Compound & Symmetry & Case & Functional & Incompressibility [GPa] \\
\hline
NaCo(CO3)2 & No. 148 & no spin & r²SCAN & 83 \\
Ag$_{2}$BaTe$_{2}$ & #139 & no spin & r²SCAN+rVV10 & 46 \\